DFT results

Calculations on CuGaMoO₅ (space group #12) with r2SCAN yield a unit cell volume (32 atoms) of 433.9 Å³.